- Ta$_2$V$_{0.667}$Mg$_{0.333}$O$_6$ (P4$_2$/mnm), configurationally random alloy: r²SCAN+U average vanadium–oxygen nearest-neighbour (NN) separation 2.12 Å, average magnesium–oxygen nearest-neighbour (NN) separation 2.10 Å
- TcO2 (P21/c): r²SCAN (remark: without LO-TO splitting) ω$_{max}$(Γ) 776 1/cm
- tetragonal Ba2 Ca1 Cu1 Sr1 (P4/mmm): r²SCAN density of states at the Fermi level 0.79 per eV per atom
- monoclinic Ge3 Ni4 Si1 (P2$_1$/m): r²SCAN bulk modulus B$_0$ 156 GPa
- K2FeO3 (C2/c): r²SCAN+U CBM effective mass 3.70 m_e
- trigonal Ba1 Hf1 O8 P2 (P$\bar{3}$m1), substitutional fluorine on the oxygen site, 2d (1/3, 2/3, z) with z = 0.06, growth limit where the defect's ΔH$_f$ is lowest: r²SCAN with HSE06 band edges (remark: The perfect crystal gains by a distortion that a defect or a carrier set off in another calculation, so it is probably unstable at 0 K, and these numbers are for the undistorted form) defect formation energy at mid-gap 0.05 eV
- Mo1 Ni5 Pt6, (001) slab, film thickness ca. 11 Å, Miller indices {110} in the underlying tetragonal lattice, Co substitution at the outermost Ni positions: r²SCAN net spin moment 0.52 Bohr magnetons per atom
- trigonal Al1 Ba1 Ge1 H1 (P3m1), 300 K: r²SCAN a-axis κ$_{ph}$ within one 100 nm crystallite 6.1 W/(m·K), lattice thermal conductivity along the b axis within a single 100 nm grain 6.1 W/(m·K), intragranular κ$_{lat}$ along the c axis (grain size 100 nm) 4.0 W/(m·K)
- NaCdAs (Pnma): r²SCAN + spin-orbit coupling (remark: The undoped crystal's own electrons and holes change the coefficient by 10 μV/K or more up to 10¹⁹ per cm³ at 300 K, up to 10¹⁹ at 600 K and up to 10²⁰ at 900 K, and the second set's often at heavier doping and lower temperature too. Those values, of which some even have their sign reversed, hang on the gap, and on giving electrons and holes the same relaxation time. r2SCAN can close a real gap. HSE06 gives these bands a gap of 0.14 eV) Seebeck coefficient S$_c$ of the undoped material at 900 K -100 μV K⁻¹
- monoclinic C$_8$H$_{20}$Cl$_4$CuN$_2$O$_4$ (P2$_1$/c): r²SCAN+rVV10 2p-projected electron count per C site in the occupied bands 2.7, mean energy of the filled carbon 2p states measured from the valence band edge -5.90 eV, 2p-projected electron count per O site in the occupied bands 4.6, mean energy of the filled oxygen 2p states measured from the valence band edge -5.24 eV, 3p-projected electron count per Cl site in the occupied bands 5.6, mean energy of the filled chlorine 3p states measured from the valence band edge -2.09 eV
- CsRbAuH3 (P63/mmc): r²SCAN size of the Rb NMR quadrupolar coupling C$_Q$ 4.21 MHz, position of the highest-frequency peak in the rubidium NQR spectrum 2.10 MHz, EFG tensor eigenvalue V$_{zz}$ for H 0.90 ×10²¹ V/m², η$_Q$(H) 0.17, size of the H NMR quadrupolar coupling C$_Q$ 0.062 MHz, position of the highest-frequency peak in the hydrogen NQR spectrum 0.049 MHz
- Ba2BiInSe5 (Cmc21): SCAN ΔH$_f$ -1.38 eV/atom
- rhombohedral O6 Rh1 Sc1 Sr3 (R$\bar{3}$c), 300 K: r²SCAN median mean free path of heat-carrying phonons 22 nm, thermal-conductivity-weighted median phonon group velocity 3.3 km s⁻¹, median lifetime of the phonons responsible for heat conduction 6.8 ps
- monoclinic Hf1 Sr1 Te3 (C2/m): r²SCAN+rVV10 elastic stiffness constant C$_{46}$ 5.2 GPa
- trigonal C2 Si1 Zr1 (P3m1): AM05 directional harmonic mean hole mass ⟨1/m$_h$*⟩⁻¹ 0.358 m_e
- 4H-barium ruthenate, 300 K: r²SCAN third- to second-order force ratio F$_3$/F$_2$ in percent at classical thermal displacements 19, percentage of the inverse lifetime of heat-carrying phonons due to four-phonon collisions 12, coherence contribution to lattice thermal conductivity in percent 8
- orthorhombic Cs2 Cu2 S4 Th1 (Pnnm): HSE theoretical smallest direct gap 2.79 eV, theoretical E$_{gap}$ with SO coupling 2.74 eV, theoretical density 4.46 g/cm3, E$_{compound}$ − E$_{competing}$ phases 53 meV per atom
- tetragonal Ba2 O4 Ta1 (I4/mmm): r²SCAN (remark: may be too low, without LO-TO splitting) ω$_{max}$ 667 1/cm
- ZrTaSTe3 (P3m1): optB88-vdW average volume per atom 26.9 Å³ per atom
- monoclinic Cd1 Cu8 Mg7 P8 (Pm): HSE theoretical E$_{gap}$ with SO coupling 0.36 eV
- monoclinic Al2 O8 Sr4 (P2$_1$/c): r²SCAN bulk modulus B$_0$ 81 GPa
- rhombohedral Ge1 In1 Sb1 Te4 (R3m), two-dimensional (2D) nanosheet, 2L: optPBE-vdW cleavage energy E$_{cl}$ 0.34 J/m2
- trigonal Ag2 Ce1 Cl9 Rb3 (P$\bar{3}$m1): r²SCAN+rVV10 shifted to the HSE06 gap refractive index perpendicular to the c axis at 589 nm 1.28, refractive index n in the crystallographic c direction at λ = 589 nm 1.33
- monoclinic Al1 Ni1 O4 Zn1 (C2/c), 600 K: r²SCAN+U lattice thermal conductivity (κ$_l$) along [100] 12 W/(m·K), phonon thermal conductivity along b 11 W/(m·K), κ$_L$ along c 12 W/(m·K)